Task: estimate the r2SCAN result for Mn3Co4Si (manganese cobalt silicide) [No. 139].
Answer: unit cell volume 178.7 Å³ and number of formula units Z 2

Q: What does PET-OMAD-S (machine-learned potential) give for MgHg2ZnS4 (magnesium mercury zinc sulfide) [No. 121]?
A: The unit cell volume is 366.5 Å³ and the number of formula units Z is 2.

Q: What does PET-MAD-S 1.6 (machine-learned potential) give for TiIr2 intermetallic [No. 62]?
A: The unit cell volume (Z = 4) is 174.7 Å³.

Q: What does r2SCAN give for MgYNO [Pmc21]?
A: The unit cell volume (8 atoms) is 115.2 Å³.

Q: What does PBEsol give for LaAuGa2 intermetallic [No. 166]?
A: The unit cell volume (hexagonal axes) is 257.3 Å³ and the number of formula units Z is 3.

Q: What does r2SCAN+D3(BJ)-ATM+SOC give for Ag2AlGaSSe3 [No. 1]?
A: The unit cell volume is 187.2 Å³ and the number of formula units Z is 1.

Task: estimate the HSE06+D3 result for C4Cl4S3 [No. 2].
Answer: unit cell volume (22 atoms) 497.9 Å³

Q: What does PBEsol give for Ca3Ga4Sn2 intermetallic [No. 12]?
A: The unit cell volume (Z = 2) is 432.0 Å³.